At the HSE06 with spin–orbit coupling level, electron transport in Sr4Ba3O7 (No. 71) shows a Seebeck coefficient at 600 K (doping 1e+18 per cm³) of -597 μV/K, a Seebeck coefficient at 600 K (doping 1e+19 per cm³) of -399 μV/K, a Seebeck coefficient at 600 K (doping 1e+20 per cm³) of -207 μV/K and a Seebeck coefficient at 600 K (doping 1e+21 per cm³) of -67 μV/K.

According to r²SCAN+U+rVV10, K2TlMoCl8 (P2/m) has a distance to the next valence band of its spin of 0.00 eV.

At the r²SCAN+rVV10 and r²SCAN level, MgCu2SiTe4 (No. 121) shows a largest shear thickness coupling k2 of 0.0 %, a largest clamped film e31f of 0.04 C/m² and a largest harvesting figure of 0.01 GPa.

At the PET-MAD-S 1.6+D3(BJ) (machine-learned potential) level, AuK5I4 (No. 139) shows a volume of 41.5 Å³ per atom.

According to r²SCAN, CaTi2S4 (P-1) has a shear modulus of 44 GPa and a Young's modulus of 107 GPa.

At the r²SCAN level, AlGa2Ta (No. 139) shows a volume of 15.5 Å³ per atom.

According to r²SCAN and HSE06, Y5Gd3O12 (No. 1) (remark: signs depend on the cell's orientation) has a piezoelectric strain coefficient (d21) of 0.0 pC/N, a piezoelectric strain coefficient (d22) of 0.0 pC/N, a piezoelectric strain coefficient (d23) of 0.0 pC/N, a piezoelectric strain coefficient (d24) of 0.1 pC/N, a piezoelectric strain coefficient (d25) of 0.0 pC/N and a piezoelectric strain coefficient (d26) of 0.1 pC/N.

At the r²SCAN level, a (100) slab of Ag4SO4Te (No. 198) (outermost layer 2 O, subsurface Ag) shows a filled surface states above valence top of 0.18 eV and a tensile surface stress averaged over directions of 0.4 N/m.

At the r²SCAN level, LaPoF (No. 194) shows a lattice thermal conductivity in its best direction at 300 K by the Boltzmann equation in r2SCAN of 3.34 W/(m K).

According to r²SCAN, CoCu2GeSe4 (No. 82) has a hole mass (in the ab plane) of 0.80 m_e and a hole mass (along c) of 0.56 m_e.

According to r²SCAN+U, Fe6Ni3TeO15 (No. 155) has a net magnetic moment of 0.00 μB per atom.

According to r²SCAN, Rh3Mg2O8 (No. 12) has a states at the Fermi level of 0.36 per eV per atom.